First-principles data

[r2SCAN meta-GGA] monoclinic Sr2HfSnO6 in P2_1/c: maximum eigenvalue of the hole effective-mass tensor = 3.34 m_0, energy separation between the highest and second-highest valence bands at the VBM k-point = 0.00 eV, minimum energy separation to the next conduction band for states near the CBM = 1.35 eV, minimum VB1–VB2 splitting over states near the VBM = 0.00 eV, energy of the lowest opposite-spin conduction state above the conduction band minimum = 0.00 eV, energy separation between the VBM and the opposite-spin valence band edge = 0.00 eV
[r2SCAN meta-GGA] orthorhombic HgO: maximum eigenvalue of the hole effective-mass tensor = 6.19 m_0, smallest direct gap between the top two valence bands near the band edge = 0.00 eV, minimum energy separation to the next conduction band for states near the CBM = 1.22 eV
[r²SCAN+rVV10] chalcopyrite ZnGeAs2: maximum eigenvalue of the hole effective-mass tensor = 0.32 m_0, energy separation between the highest and second-highest valence bands at the VBM k-point = 0.09 eV, minimum energy separation to the next conduction band for states near the CBM = 0.65 eV, minimum VB1–VB2 splitting over states near the VBM = 0.02 eV; vs experimental value: hole mass = 0.4 m_e (chalcopyrite)
[r²SCAN+rVV10] InGeTe3 in R-3: maximum eigenvalue of the hole effective-mass tensor = 1.01 m_0, energy separation between the highest and second-highest valence bands at the VBM k-point = 0.43 eV, minimum energy separation to the next conduction band for states near the CBM = 0.38 eV, minimum VB1–VB2 splitting over states near the VBM = 0.00 eV, p-type N_v*K* = 12.8
[r2SCAN meta-GGA] tetragonal LiBO2 in I-42d: maximum eigenvalue of the hole effective-mass tensor = 1.99 m_0, energy separation between the highest and second-highest valence bands at the VBM k-point = 0.28 eV, minimum energy separation to the next conduction band for states near the CBM = 0.94 eV, minimum VB1–VB2 splitting over states near the VBM = 0.19 eV, energy of the lowest opposite-spin conduction state above the conduction band minimum = 0.00 eV, energy separation between the VBM and the opposite-spin valence band edge = 0.00 eV
[r2SCAN meta-GGA] orthorhombic MgGa2SiN4 in Pmn2_1: maximum eigenvalue of the hole effective-mass tensor = 1.95 m_0, energy separation between the highest and second-highest valence bands at the VBM k-point = 0.24 eV, minimum energy separation to the next conduction band for states near the CBM = 1.97 eV, minimum VB1–VB2 splitting over states near the VBM = 0.03 eV, energy of the lowest opposite-spin conduction state above the conduction band minimum = 0.00 eV, energy separation between the VBM and the opposite-spin valence band edge = 0.00 eV
[r²SCAN+rVV10] TlCl in Cmcm: maximum eigenvalue of the hole effective-mass tensor = 0.81 m_0, energy separation between the highest and second-highest valence bands at the VBM k-point = 0.41 eV, minimum energy separation to the next conduction band for states near the CBM = 0.58 eV, minimum VB1–VB2 splitting over states near the VBM = 0.11 eV, average effective mass of the heavier carrier = 0.55 m_0, ratio of the larger to the smaller of the average electron and hole effective masses = 1.59; vs experimental value: TlCl (phase not stated): hole mass = 0.58 m_e (longitudinal, polaron mass, 100 ellipsoid, at 5 K or lower, cyclotron resonance)
[r²SCAN+rVV10] orthorhombic KCu2NbS4 in Ama2: maximum eigenvalue of the hole effective-mass tensor = 4.74 m_0, energy separation between the highest and second-highest valence bands at the VBM k-point = 0.61 eV, minimum energy separation to the next conduction band for states near the CBM = 0.00 eV, minimum VB1–VB2 splitting over states near the VBM = 0.04 eV
[r2SCAN meta-GGA] orthorhombic Sr3PbS4 in Pmmm: maximum eigenvalue of the hole effective-mass tensor = 1.46 m_0, energy separation between the highest and second-highest valence bands at the VBM k-point = 1.06 eV
[r²SCAN+rVV10] monoclinic InSeBr in C2/m: maximum eigenvalue of the hole effective-mass tensor = 8.88 m_0, energy separation between the highest and second-highest valence bands at the VBM k-point = 0.75 eV, minimum energy separation to the next conduction band for states near the CBM = 0.22 eV, minimum VB1–VB2 splitting over states near the VBM = 0.28 eV, electron effective mass averaged in the layer plane = 0.28 m_0
[r²SCAN+rVV10] hexagonal Al3BC3 in P6_3/mmc: maximum eigenvalue of the hole effective-mass tensor = 1.72 m_0, energy separation between the highest and second-highest valence bands at the VBM k-point = 0.00 eV, minimum energy separation to the next conduction band for states near the CBM = 0.23 eV, minimum VB1–VB2 splitting over states near the VBM = 0.00 eV, average effective mass of the heavier carrier = 1.32 m_0, contrast between the preferred directions of electrons and holes = 2.1
[r2SCAN meta-GGA] FeP4 in C2221: maximum eigenvalue of the hole effective-mass tensor = 1.226 m_0, energy separation between the highest and second-highest valence bands at the VBM k-point = 0.61 eV, n-type N_v*K* = 2.4